First-principles data

| Compound | Symmetry | Case | Theory | Result |
|---|---|---|---|---|
| LiBC | P63/mmc | at 6 GPa | PET-MAD-S 1.6 (machine-learned potential) | lowest zone-centre optic mode frequency (negative when imaginary) 187.1 cm^-1; lattice thermal conductivity (κ$_{xx}$ + κ$_{yy}$ + κ$_{zz}$)/3 at 300 K 88.66 W/(m K); κ$_{L}$ perpendicular to c at 300 K 122.0 W/(m K); lattice thermal conductivity in the c direction at 300 K 21.92 W/(m K); average lattice thermal conductivity of the isotopically pure crystal at 300 K 104.4 W/(m K) |
| trigonal ZnMgO$_{2}$ | P3m1 | ε = -1.5% along [1$\bar{1}$00], all other strain components zero | PBE | lowest zone-centre optic mode frequency (negative when imaginary) 127.5 cm^-1; mean high-frequency relative permittivity 3.743 |